According to RPBE, L12 Mn3Ge(111) (remark: on the first side of (111), next to Ge and Mn) has a final-state energy E_FS for N2 dissociation (adjacent fragments, RPBE) of 1.02 eV.